Simulation summary

When orthorhombic Ca2Si [Pnma, No. 62] is calculated with r2SCAN, the theoretical band-gap energy is 0.5 eV. Experiment gives it a band gap of 0.9 eV (298 K, from conductivity slope or optical absorption edge, not stated which).
When Cs5KO7Ti2 [P-1, No. 2] is calculated with HSE06, the theoretical band-gap energy is 4.9 eV.
We ran r2SCAN on Hf4N3 [I4/mmm, No. 139] (in the Nb4N3 lattice) and found that its theoretical band-gap energy is 0.0 eV.
When Zn3SiGe2C3S3 [P31m] (P31m order with 33% unlike pairs) is calculated with HSE06@PBE, the theoretical band-gap energy is 2.5 eV.
We ran DD-RSH-CAM with spin-orbit coupling on Pb2Rb2Se3 [C2/c, No. 15] and found that its theoretical band-gap energy is 1.4 eV.
When the (1 0 0) surface plane of C2Nb3Ta [Pmn21, No. 31] (7.7 Å thick film) is calculated with HSE06, the theoretical band-gap energy is 0.0 eV.
When CsGdSeTe [P63mc, No. 186] is calculated with HSE06, the theoretical band-gap energy is 2.1 eV.
We ran HSE06 on NaPd3AsP5 [C2/c] and found that its theoretical band-gap energy is 1.1 eV.
When Ru3TaTi2 [Cmmm, No. 65] is calculated with r2SCAN, the theoretical band-gap energy is 0.0 eV.
When KTlSO4 [P21/m] is calculated with HSE06, the theoretical band-gap energy is 5.9 eV.
When TiCo5 [Cm] (+1.5% biaxial strain in the (010) plane) is calculated with LDA, the theoretical band-gap energy is 0.0 eV.
When BaO6Ta2 [C2/m, No. 12] is calculated with SG4, the theoretical band-gap energy is 4.0 eV. Measurements on BaO6Ta2 (orthorhombic) find a band gap of 4.1 eV.